PBEsol run on Ag2 As1 Ba8 P1 (space group C2/m) finished: unit cell volume (24 atoms) = 1171 Å³